Computed values

When Fe3MnBaO7 (No. 14) is calculated with r2SCAN+U, the unit cell volume is 640.8 Å³ and the number of atoms in the cell is 48.
When SiGeO4 (No. 119) is calculated with PBEsol+D3(BJ), the unit cell volume is 114.8 Å³, the number of formula units Z is 2 and the volume per atom is 9.563 Å³.
When Ru7U4As6 (No. 229) is calculated with r2SCAN, the unit cell volume (Z = 2) is 581.7 Å³.
We ran SevenNet-l3i5+D3(BJ) (machine-learned potential) on Ti4CoIr3As4 (P-43m) and found that its unit cell volume (Z = 1) is 200.4 Å³.
We ran MS0 on ZrS (F-43m) and found that its unit cell volume is 189.5 Å³ and its number of formula units Z is 4.
When ScGe2BiSe5 (P3m1) is calculated with LDA, the unit cell volume (Z = 1) is 217.0 Å³ and the volume per atom is 24.11 Å³.
When SnZrSe2S2 (No. 164) is calculated with r2SCAN+rVV10, the unit cell volume is 147.7 Å³ and the number of formula units Z is 1.
We ran SevenNet-0 (machine-learned potential) on HfTi3Cr2Si4 (Amm2) and found that its unit cell volume is 295.1 Å³ and its number of formula units Z is 2.
When SrPdSb2O6 (R3) is calculated with vdW-DF2, the unit cell volume (hexagonal axes, 30 atoms) is 494.1 Å³.
We ran PBE on TaK3Te4 (No. 114) and found that its unit cell volume is 655.7 Å³ and its number of formula units Z is 2.
We ran r2SCAN+rVV10 on Li2SiAs2 (No. 122) and found that its unit cell volume is 389.4 Å³ and its number of atoms in the cell is 20.
When PaYO4 (No. 123) is calculated with r2SCAN, the unit cell volume (Z = 1) is 77.10 Å³.
When Ta2NiTe3 (C2/m) is calculated with r2SCAN+rVV10, the unit cell volume is 560.4 Å³ and the number of atoms in the cell is 24.
When InTe (No. 225) is calculated with r2SCAN, the unit cell volume is 242.0 Å³, the number of atoms in the cell is 8 and the volume per atom is 30.25 Å³.
We ran r2SCAN on CaNaB5O9 (No. 14) and found that its unit cell volume is 657.3 Å³ and its number of atoms in the cell is 64.
When GaCu2Ba (No. 12) is calculated with r2SCAN, the unit cell volume is 179.6 Å³, the number of formula units Z is 2 and the volume per atom is 22.45 Å³.